Q: What does r2SCAN give for In2Ag3Ba2 in Cmcm, no. 63?
A: The interband ε_2 at 0.5 eV is 56, the interband ε_2 at 0.75 eV is 37, the interband ε_2 at 1 eV is 30, the interband ε_2 at 1.25 eV is 21, the interband ε_2 at 1.5 eV is 18 and the interband ε_2 at 2 eV is 17.

Q: What does r2SCAN + spin-orbit coupling give for PdCaF6 in R-3m, no. 166?
A: The spin splitting of the valence band is 0.00 meV, the valence-band spin-splitting constant is 0.00 eV Å, the spin splitting Δ_CB is 0.00 meV and the spin-splitting parameter α of the conduction band is 0.00 eV Å.